First-principles data

hexagonal Ti8VB18 (P6/mmm) by PBEsol -> conventional cell volume 223.8 Å³, number of atoms in the cell 27